We ran PET-OMat-S (machine-learned potential) on Sn3P4 (P-43m) and found that its conventional cell volume is 180.7 Å³ and its number of formula units Z is 1. When As2BIn (R3m, #160) is calculated with r²SCAN+D4, the volume of the conventional unit cell (hexagonal axes) is 246.6 Å³ and the number of atoms in the cell is 12. When Cs3NbS4 (Pnma, #62) is calculated with hybrid DFT (HSE06), the conventional cell volume is 1194 Å³ and the number of formula units Z is 4. When ordered Hf0.125Zr0.875Si (Cm, #8) is calculated with DFT (r2SCAN), the volume of the unit cell (32 atoms) is 561.9 Å³. We ran r²SCAN+D3(BJ) on C11H24Cl6Ga2Te2 (P-1, #2) (remark: doubtful: the cell isn't fully relaxed) and found that its unit cell volume (90 atoms) is 1165 Å³ and its volume per atom is 12.95 Å³. We ran DFT (r2SCAN) on NbO5Ru (P-1, #2) and found that its unit cell volume is 160.9 Å³, its number of formula units Z is 2 and its volume per atom is 11.49 Å³. When Mn13O16(PO4)2 (I4122) is calculated with hybrid DFT (HSE06), the unit cell volume is 1646 Å³ and the number of formula units Z is 4. We ran r²SCAN+rVV10 on rock-salt BaS (Fm-3m, #225) and found that its unit-cell volume (Z = 4) is 261.2 Å³.